First-principles data

crystal & space group & case & functional & result \\
\hline
LaAu & Pnma, No. 62 & - & DFT-r2SCAN & V/N 28 Å^3/atom \\
rocksalt InSe & Fm-3m, No. 225 & +1% [001] uniaxial strain & DFT-PBEsol & density of electronic states g(E) within roughly 0.2 eV on either side of the Fermi level 0.477 states/eV per atom; ⟨v_F⟩ 8.825 10⁵ m/s; energy relative to the unstrained structure 0.503 meV per atom; uniaxial stress (tension positive) 0.599 GPa \\
TlGeAsTe3 & P21/m, No. 11 & - & r²SCAN+rVV10 & calculated band-gap energy 0.4 eV \\
Sc2MnSi3 & P63/mmc, No. 194 & - & DFT-r2SCAN & density of states at the Fermi level 0.43 per eV per atom \\
BeO & P42/mnm & at 300 K & DFT-r2SCAN & cubic force at classical thermal amplitudes (% of harmonic) 13; four-phonon percentage of the total scattering rate of heat-carrying phonons 4; percentage of κ_lat carried by phonon coherences 0.00 \\
Li2PbSnS2Se2 & P-42m, No. 111 & P2-type order, 67% pairs of dissimilar atoms & PET-OMat-S (machine-learned potential) & V/N 25 Å^3/atom \\
Zr3Se2 & I4/mmm & - & DFT-HSE06 & calculated band-gap energy 0.0 eV \\
Ga0.375Al0.625N/Ga0.4375Al0.5625N heterostructure (substrate: GaN(0001)) & - & - & HSE06 with spin–orbit coupling & conduction-band edge of Ga0.4375Al0.5625N above that of Ga0.375Al0.625N -0.0977 eV; calculated band gap of Ga0.375Al0.625N 4.31 eV; calculated band gap of Ga0.4375Al0.5625N 4.22 eV \\